Compound & Symmetry & Case & Theory & Remark & Result \\
\hline
hexagonal lanthanum sesquioxide & - & defect pair of Y incorporated on the La sublattice and a missing La atom & HSE & the host may rearrange around Y_La–v_La(-1); the host may rearrange around v_La(-1) & binding energy (positive if they attract) (Y_La(0) + v_La(-1) → Y_La–v_La(-1)) 0.40 eV \\
Ge$_3$Si$_3$N$_8$ & #9 & neutral missing Ge atom (site 1 of 3), cell size N$_{atoms}$ = 28 & r²SCAN & - & net spin moment of the cell 2 μB; largest spin moment on one atom 0.669 μB \\
EuThF$_6$ & #67 & - & r²SCAN & - & other spins edge below the valence band top 6.40 eV; other spins edge above the conduction band bottom 0.00 eV \\
Ca$_2$Pt$_4$Ga$_3$Sb & #115 & - & r²SCAN & - & energy of formation -0.89 eV/atom \\
LiBaNiF6 & Cc & - & r²SCAN+U & - & effective density of valence states at 300 K 5.7e+20 per cm³; distance to the next valence band of its spin 0.00 eV; distance to the valence top of the other spin 0.83 eV \\
BeCdSn$_2$As$_4$ & #82 & hole carriers & HSE06 + spin-orbit coupling & - & highest power factor over relaxation time (300 K) 7.2 ×10¹⁰ W/(m K² s); highest power factor over relaxation time (600 K) 27 ×10¹⁰ W/(m K² s); highest power factor over relaxation time (900 K) 55 ×10¹⁰ W/(m K² s) \\
CuAu & #51 & - & r²SCAN & - & states at Fermi level with spin-orbit coupling 0.29 per eV per atom \\
La2CoIrO6 & P21/c & - & PBEsol+U & without LO-TO splitting & top optical phonon 644 cm-1 \\
Fm-3m BaS(100) on F-43m CdS(110) & - & - & r²SCAN+rVV10 with HSE06 band edges & - & valence offset (film less substrate) -0.20 eV; conduction offset (film less substrate) 0.76 eV \\
Y2Fe3Ru & R-3m & double counting: fixed, bands: r2scan, kelvin: 600 & r²SCAN+DMFT at 600 K with a fixed double counting, paramagnetic & - & paramagnet's gap by DMFT 0.0 eV; paramagnet's largest lasting local moment along one axis by DMFT 1.50 μB; largest instantaneous local moment along one axis by DMFT 2.23 μB \\
Ag2HgGeSe4 & I-42m & - & HSE & - & computed least direct gap 0.52 eV; computed band gap with spin-orbit coupling 0.43 eV; density 6.24 g/cm³; energy above competing phases -4 meV/atom \\
CeHf$_3$N$_4$ & #166 & - & r²SCAN & - & permittivity at 633 nm (ε1) -12; permittivity at 633 nm (ε2) 9.4 \\
AgBiO$_2$ & #11 & - & r²SCAN+rVV10 and r²SCAN & - & electron Frohlich coupling 1.51; electron polaron binding 62 meV; electron polaron mass 0.61 m_e; hole Frohlich coupling 2.64; hole polaron binding 111 meV; hole polaron mass 2.4 m_e \\
Na$_2$CrVSe$_4$ & #10 & - & HSE & - & computed band gap 1.05 eV \\
Ni$_3$RuGa$_4$ & #123 & - & r²SCAN & - & states at the Fermi level per eV per atom of its element (Ni 3d) 0.47; states at the Fermi level per eV per atom of its element (Ru 4d) 0.48; states at the Fermi level per eV per atom of its element (Ga 4s) 0.033; states at the Fermi level per eV per atom of its element (Ga 4p) 0.20 \\
Zr$_2$Ta$_2$O$_9$ & #38 & temperature: 300, mass of: Zr, mass: 178.5 & Boltzmann equation in the hybrid HSE06, with Zr's mass set to 178.5 & - & share of the lattice thermal conductivity that is tunnelling between modes at 300 K by the Boltzmann equation in HSE06, with one element's mass changed 6.42 %; share of the heat-carrying phonons' scattering that is by four-phonon collisions at 300 K by the Boltzmann equation in HSE06, with one element's mass changed 9.5 %; free path beyond which half of the heat is carried at 300 K by the Boltzmann equation in HSE06, with one element's mass changed 16.4 nm; lattice thermal conductivity along a at 300 K by the Boltzmann equation in HSE06, with one element's mass changed 3.80 W/(m K); lattice thermal conductivity along b at 300 K by the Boltzmann equation in HSE06, with one element's mass changed 12.29 W/(m K); lattice thermal conductivity along c at 300 K by the Boltzmann equation in HSE06, with one element's mass changed 9.67 W/(m K) \\